Within r²SCAN, YNiIn2 (space group Cmcm) (remark: without LO-TO splitting) is found to have a maximum zone-center phonon frequency (no LO-TO splitting) of 197 cm-1.

Within HSE, VCo (space group Pm-3m) (remark: without LO-TO splitting) is found to have a maximum zone-center phonon frequency (no LO-TO splitting) of 263 cm-1.